Calculated properties

formula; space group; case; experiment; method; remark; result
ScHf3Be4Ge4; P-6m2, #187; -; -; DFT (r2SCAN); -; room-temperature resistivity 15.9 μΩ·cm
LiCePo2; R-3m; -; -; r²SCAN+rVV10 shifted to the HSE06 gap; -; "calculated blueshift of the absorption onset from the bandgap 0.62 eV; photon energy hν at the 10 per micron onset of direct absorption 2.33 eV; α_dir(589 nm) 2.8 per μm; limiting efficiency of a 0.5-micrometre-thick solar cell based on the direct absorption spectrum 20.2 %"
EuAl2Se4; Cccm; -; EuAl2Se4 (orthorhombic): density 4.75 g/cm³ (X-ray density); r²SCAN+rVV10; -; "energy above hull (E_hull) 0.0 meV/atom; cohesive energy 4.39 eV atom⁻¹; theoretical density 4.78 g/cc"
LaSn3; P63/mmc; -; -; DFT (r2SCAN); -; "volume-specific absorption cross-section σ_abs/V of a small sphere in H₂O (400–700 nm) 13 μm²/μm³; volume-specific absorption cross-section σ_abs/V of a small sphere in H₂O (700–1350 nm) 3.2 μm²/μm³"
Ca4Bi2O; I4/mmm, #139; substitutional nitrogen on the oxygen site (N_O); -; a hydrogen-like model (on r²SCAN+rVV10's band mass); a hydrogen-like estimate; "defect acceptor level above the valence band edge 0.01 eV; ionization energy of the deepest defect level, measured from the nearer band edge 0.01 eV"
LuAu2Sn; Fm-3m, #225; -; -; DFT (r2SCAN); doubtful: it includes the strain energy of another functional's geometry; formation energy -0.64 eV atom⁻¹
Ti2NbV2Fe; C2/m, #12; (100) biaxial strain, ε = -4.5%; -; DFT (PBEsol); -; volume per atom 14.0 Å³/atom
CaFeOSe; Cmc2_1, #36; (010) surface, terminated by Ca over Se; -; DFT (r2SCAN); -; outward shift δz of outer Ca atoms with respect to mid-slab -0.27 Å